Calculated properties

orthorhombic BiSnTe2 (space group Cmcm); r²SCAN+rVV10; calculated Eg: 0.00 eV
orthorhombic Mg2InSbN4 (space group Pmn2_1), electron transport; HSE06+SOC; S at carrier concentration 1e+18 cm⁻³ and T = 300 K: -284 uV/K; S at carrier concentration 1e+19 cm⁻³ and T = 300 K: -113 uV/K; S at carrier concentration 1e+20 cm⁻³ and T = 300 K: -30 uV/K